Simulation summary

Within MACE-MPA-0 (machine-learned potential), monoclinic TiZrSc6O2 (Cm, no. 8) is found to have a volume of the conventional unit cell of 371.6 Å³, a number of atoms in the cell of 20 and a volume per atom of 18.58 Å³.
Si3CO8 (C2) was studied in HSE06 hybrid DFT, where its volume of the conventional unit cell equals 338.1 Å³, its number of atoms in the cell equals 24 and its volume per atom equals 14.09 Å³.
monoclinic SrO4 (P2/m, no. 10) was studied in DFT-LDA, where its volume of the conventional unit cell (Z = 1) equals 67.89 Å³.
hexagonal Be2La2GeSi (P-6m2, no. 187) was studied in r2SCAN meta-GGA, where its volume of the conventional unit cell equals 123.8 Å³, its number of atoms in the cell equals 6 and its volume per atom equals 20.63 Å³.
Within r2SCAN meta-GGA, cubic Rh6MgY4Ge6 (Im-3m, no. 229) is found to have a volume of the conventional unit cell of 613.4 Å³ and a number of formula units Z of 2.
Within r²SCAN+rVV10, orthorhombic InCs2Br5 (Pnma, no. 62) is found to have a volume of the conventional unit cell (32 atoms) of 1158 Å³.
anatase-type ZrO2 (I41/amd) was studied in PBEsol+U, where its volume of the conventional unit cell equals 171.2 Å³ and its number of atoms in the cell equals 12.
tetragonal TaLuO4 (I-4m2, no. 119) was studied in vdW-DF2, where its volume of the conventional unit cell (12 atoms) equals 183.0 Å³.
Within r²SCAN+rVV10, tetragonal CrMnN2 (I-42d, no. 122) is found to have a volume of the conventional unit cell of 174.6 Å³ and a number of atoms in the cell of 16.
rhombohedral Zr3HfLa4O14 (R-3m, no. 166) was studied in r2SCAN meta-GGA, where its volume of the conventional unit cell (hexagonal axes, 66 atoms) equals 945.9 Å³.
orthorhombic Co5FeZr6 (Cmmm, no. 65) was studied in r2SCAN meta-GGA, where its volume of the conventional unit cell (24 atoms) equals 395.8 Å³ and its volume per atom equals 16.49 Å³.
Na2MgNiF6 (Pc) was studied in r²SCAN+U, where its volume of the conventional unit cell equals 230.0 Å³ and its number of atoms in the cell equals 20.
Within r2SCAN meta-GGA, rhombohedral ZnHf (R-3m, no. 166) is found to have a volume of the conventional unit cell (hexagonal axes) of 1377 Å³ and a number of formula units Z of 39.
wurtzite ZnS (P63mc) was studied in Stillinger-Weber (force field), where its volume of the conventional unit cell equals 78.99 Å³ and its number of atoms in the cell equals 4.
hexagonal Sn2Ta (P6_422, no. 181) was studied in r²SCAN+SOC, where its volume of the conventional unit cell (Z = 3) equals 185.0 Å³.
Within r2SCAN meta-GGA, monoclinic IrAc4CSeI (Pm, no. 6) is found to have a volume of the conventional unit cell (16 atoms) of 525.3 Å³.
rhombohedral Nb2Ta2C3Si (R3m, no. 160) was studied in DFT (PBE), where its volume of the conventional unit cell (hexagonal axes, 24 atoms) equals 306.5 Å³ and its volume per atom equals 12.77 Å³.
tetragonal Be2CO4 (I-42d, no. 122) was studied in DFT (PBE), where its volume of the conventional unit cell equals 197.7 Å³ and its number of formula units Z equals 4.
SrAl2TiO6 (R32) was studied in DFT (PBEsol), where its volume of the conventional unit cell (hexagonal axes, Z = 3) equals 299.3 Å³.
SrMg2As2 (P-3m1) was studied in DFT (PBEsol), where its volume of the conventional unit cell equals 123.1 Å³ and its number of formula units Z equals 1.
NbAs (P63mc) was studied in DFT (PBE), where its volume of the conventional unit cell equals 83.67 Å³ and its number of formula units Z equals 2.
wolframite TaInO4 was studied in MACE-MPA-0 (machine-learned potential), where its volume of the conventional unit cell equals 150.5 Å³ and its number of formula units Z equals 2.
Fe2Sb (P4/nmm) was studied in r2SCAN meta-GGA, where its volume of the conventional unit cell (Z = 2) equals 97.86 Å³ and its volume per atom equals 16.31 Å³.
chalcopyrite CuBSe2 was studied in HSE06 hybrid DFT, where its volume of the conventional unit cell equals 271.3 Å³, its number of atoms in the cell equals 16 and its volume per atom equals 16.96 Å³.